{"formula": "VAlZnO4", "sg": "#74", "xc": "r²SCAN+U and HSE06", "highest infrared-active longitudinal optical mode frequency [cm-1]": 769}